At the r²SCAN+rVV10 level, NiTi2Te5 (C2/m) shows a unit-cell volume (32 atoms) of 848.6 Å³ and a volume per atom of 26.52 Å³.
According to PBEsol, NaAuTe2 (C2/m) has a unit-cell volume of 249.3 Å³, a number of atoms in the cell of 8 and a volume per atom of 31.16 Å³.
According to vdW-DF-C09, Sr2InO3Cl (P4/nmm) has a unit-cell volume (14 atoms) of 243.3 Å³ and a volume per atom of 17.38 Å³.
At the r2SCAN level, ScInZr2N4 (Cmmm) shows a unit-cell volume of 193.0 Å³ and a number of formula units Z of 2.
According to PET-OMat-S (machine-learned potential), Ge5Se5S (Cm) has a unit-cell volume (22 atoms) of 516.1 Å³.
At the rigid-ion Morse (force field) level, strontium zirconate (P6_3/mmc) shows a unit-cell volume of 454.9 Å³, a number of atoms in the cell of 30 and a volume per atom of 15.16 Å³.
According to PBEsol, Au7Ge (Fm-3m) has a unit-cell volume of 548.5 Å³, a number of atoms in the cell of 32 and a volume per atom of 17.14 Å³.
According to MACE-MPA-0 (machine-learned potential), VPd2Ag (P4/mmm) has a unit-cell volume of 62.20 Å³ and a number of formula units Z of 1.
At the PET-OMat-S (machine-learned potential) level, Al2SbAs (P4/mmm) shows a unit-cell volume of 85.46 Å³ and a number of atoms in the cell of 4.
According to PBEsol, Nb5Au (P2/m) has a unit-cell volume of 103.7 Å³ and a number of atoms in the cell of 6.
According to PET-OMat-S (machine-learned potential), Cs2MgSn (Cmcm) has a unit-cell volume of 778.9 Å³, a number of atoms in the cell of 16 and a volume per atom of 48.68 Å³.
At the OFR2 level, silver antimony telluride (Cmmm) shows a unit-cell volume (Z = 2) of 215.6 Å³.
According to PBEsol, silver dicyanamide (Pnma) has a unit-cell volume (Z = 4) of 360.3 Å³ and a volume per atom of 15.01 Å³.
According to r2SCAN, CsTi4Ge2Si2Te4 (Cmm2) has a unit-cell volume of 659.4 Å³ and a number of formula units Z of 2.
At the PBE level, PtAu (Pm) shows a unit-cell volume of 100.3 Å³ and a number of formula units Z of 3.
At the vdW-DF-C09 level, CaLaGa4 (Imm2) shows a unit-cell volume of 260.0 Å³ and a number of atoms in the cell of 12.
At the PBEsol level, AgPt2SbO4 (Immm) shows a unit-cell volume of 208.6 Å³, a number of formula units Z of 2 and a volume per atom of 13.03 Å³.
At the r2SCAN level, Sr4Mo4O11 (C2/m) shows a unit-cell volume (38 atoms) of 497.4 Å³ and a volume per atom of 13.09 Å³.
At the r2SCAN level, Na6(PF6)F6 (P-1) shows a unit-cell volume (Z = 1) of 258.6 Å³.
According to r2SCAN, SrLaAg2Sb2 (P-3m1) has a unit-cell volume (Z = 1) of 167.6 Å³ and a volume per atom of 27.94 Å³.
At the r2SCAN level, Sr2AlRuO6 (Fm-3m) shows a unit-cell volume of 455.6 Å³ and a number of atoms in the cell of 40.
At the MACE-MPA-0 (machine-learned potential) level, VWRhNi (Pmmm) shows a unit-cell volume of 53.98 Å³ and a number of atoms in the cell of 4.
At the optB86b-vdW level, beta-arsenic telluride shows a unit-cell volume (hexagonal axes, Z = 3) of 421.6 Å³ and a volume per atom of 28.11 Å³.
According to vdW-DF3-opt2, KAuCd2 (R3m) has a unit-cell volume (hexagonal axes) of 355.1 Å³ and a number of atoms in the cell of 12.
According to r²SCAN+rVV10, TiNiAl4 (Amm2) has a unit-cell volume of 172.1 Å³, a number of formula units Z of 2 and a volume per atom of 14.34 Å³.
At the r2SCAN level, Sr4Nb2O9 (Immm) shows a unit-cell volume of 904.8 Å³, a number of atoms in the cell of 60 and a volume per atom of 15.08 Å³.
According to r2SCAN, Si2ON2 (Cmc21) has a unit-cell volume (Z = 4) of 237.4 Å³ and a volume per atom of 11.87 Å³.
According to PBE+U, NaV5Nb4O18 (Cm) has a unit-cell volume of 640.6 Å³ and a number of atoms in the cell of 56.
According to HSE06, Rb2HCl (P4/mmm) has a unit-cell volume (4 atoms) of 135.2 Å³.
At the r2SCAN level, Cd2LaAuTe4 (P2/m) shows a unit-cell volume of 239.4 Å³ and a number of atoms in the cell of 8.
At the r2SCAN level, Na3TeO3F3 (R3) shows a unit-cell volume (hexagonal axes, 30 atoms) of 399.1 Å³.
According to PET-OMat-S (machine-learned potential), Fe6In5Pb (Immm) has a unit-cell volume (24 atoms) of 443.8 Å³.